Task: estimate the LDA result for the strontium calcium oxide SrCa5O6 (C2/m).
Answer: net magnetic moment 0.00 μB/atom

Q: What does r2SCAN give for intermetallic Li4Pd3Pt (P-6m2)?
A: The net magnetic moment is 0.00 μB/atom.

Task: estimate the r2SCAN result for rocksalt scandium arsenide.
Answer: net magnetic moment 0.00 μB/atom

Q: What does r2SCAN give for a (010)-oriented film of manganese chromium tantalum oxide MnCr2TaO8 (roughly 10 angstroms thick, using the ordered phase's crystallographic axes, outermost oxygen atoms replaced by sulfur) (remark: doubtful: the cells may differ in a second way, such as a distortion that only some of them made, so their differences needn't come from the stated change)?
A: The net magnetic moment is 0.78 μB/atom.

Q: What does HSE06+D3 give for Li2Be4CN2 (P-3m1)?
A: The net magnetic moment is 0.00 μB/atom.

Task: estimate the PBEsol result for intermetallic Fe3Mn2Pt4Au3 (P2/m) (constrained to the Fe3Mn2Pt4Ni3 lattice).
Answer: net magnetic moment 0.83 μB/atom

Q: What does r2SCAN give for the strontium iridium niobium oxide Sr2IrNbO6 (C2/m)?
A: The net magnetic moment is 0.00 μB/atom.

Task: estimate the TASK result for gadolinium oxybromide (P4/nmm).
Answer: net magnetic moment 2.33 μB/atom

Task: estimate the r2SCAN+rVV10 result for the magnesium manganese selenide MgMn3Se4 (Pmn21).
Answer: net magnetic moment 0.00 μB/atom

Q: What does PBEsol give for MnIr8 (I4/mmm)?
A: The net magnetic moment is 0.13 μB/atom.

Q: What does HSE06 give for CdNiC2O6 (R-3) (biaxially strained by +1% in the (0001) plane)?
A: The net magnetic moment is 0.20 μB/atom.

Task: estimate the r2SCAN result for intermetallic Ni2TaGa (P63/mmc).
Answer: net magnetic moment 0.05 μB/atom

Task: estimate the HSE06 result for the (111) surface of Ti6Al2C (Fm-3m) (18.9 Å film).
Answer: net magnetic moment 0.39 μB/atom

Task: estimate the r2SCAN+rVV10 result for Gd2ICl5 (Pm).
Answer: net magnetic moment 1.75 μB/atom

Q: What does r2SCAN+U give for Mg2VO3 (C2/m)?
A: The net magnetic moment is 0.00 μB/atom.

Task: estimate the r2SCANh result for the cesium magnesium telluride Cs2Mg3Te4 (Ibam).
Answer: net magnetic moment 0.00 μB/atom

Task: estimate the r2SCAN+rVV10 result for Cs2Ag2PaTe4 (C2/m).
Answer: net magnetic moment 0.00 μB/atom

Task: estimate the r2SCAN+rVV10 result for NbPTe3Se (P1) (remark: the magnetic order is undecided).
Answer: net magnetic moment 0.13 μB/atom

Task: estimate the r2SCAN+rVV10 result for intermetallic Ba8PdGa2 (C2/m).
Answer: net magnetic moment 0.05 μB/atom

Q: What does r2SCAN+rVV10 give for Rb6Br5 (C2/m)?
A: The net magnetic moment is 0.09 μB/atom.

Task: estimate the HISS result for the (001) face of strontium silver vanadium telluride SrAgVTe3 (P21/m) (slab thickness = 9.4 Å).
Answer: net magnetic moment 0.33 μB/atom

Q: What does PBEsol give for MgCr2O5 (Cmcm) (on the lattice of MgV2O5)?
A: The net magnetic moment is 0.50 μB/atom.

Q: What does r2SCAN+rVV10 give for eta-Ti4Ni2O?
A: The net magnetic moment is 0.39 μB/atom.

Task: estimate the r2SCAN+rVV10 result for the copper mercury aluminum oxide CuHg3AlO5 (P21).
Answer: net magnetic moment 0.00 μB/atom